DFT (r2SCAN) gives Zr3Co7Ni2 (space group R-3m) a ρλ figure of merit along the worst transport axis of 22.7 ×10⁻¹⁶ Ω m² and a spin polarization of the current of 33 %.

DFT (r2SCAN) gives tetragonal Hf2GeSb3 (space group P-4m2) a ρλ figure of merit along the worst transport axis of 56.1 ×10⁻¹⁶ Ω m².

r²SCAN+rVV10 gives Pd3PtSe8 (space group R-3m) a ρλ figure of merit along the worst transport axis of 79.8 ×10⁻¹⁶ Ω m².

DFT (r2SCAN) predicts that tetragonal La2AgIn8 (space group P4/mmm) has a ρλ figure of merit along the worst transport axis of 26.2 ×10⁻¹⁶ Ω m².

DFT (r2SCAN) predicts that orthorhombic Mg5Bi (space group Pmmn) has a ρλ figure of merit along the worst transport axis of 17.3 ×10⁻¹⁶ Ω m².

DFT (r2SCAN) predicts that monoclinic Hf4CuGe4 (space group C2/m) has a ρλ figure of merit along the worst transport axis of 26.7 ×10⁻¹⁶ Ω m².

DFT (r2SCAN) predicts that Sc3MgGa2 (space group P-3m1) has a ρλ figure of merit along the worst transport axis of 23.0 ×10⁻¹⁶ Ω m².

DFT (r2SCAN) gives trigonal PdPt2Be3 (space group P-3m1) a ρλ figure of merit along the worst transport axis of 10.3 ×10⁻¹⁶ Ω m².

DFT (r2SCAN) gives tetragonal CaPdAl5 (space group P4/mmm) a ρλ figure of merit along the worst transport axis of 25.0 ×10⁻¹⁶ Ω m².

DFT (r2SCAN) gives monoclinic HfZr2Ni4P4 (space group Pm) a ρλ figure of merit along the worst transport axis of 91.8 ×10⁻¹⁶ Ω m².

DFT (r2SCAN) gives orthorhombic ScCoIn (space group Cmcm) a ρλ figure of merit along the worst transport axis of 24.9 ×10⁻¹⁶ Ω m² and a spin polarization of the current of 63 %.

DFT (r2SCAN) predicts that orthorhombic Au5CdAl2 (space group Immm) has a ρλ figure of merit along the worst transport axis of 13.9 ×10⁻¹⁶ Ω m².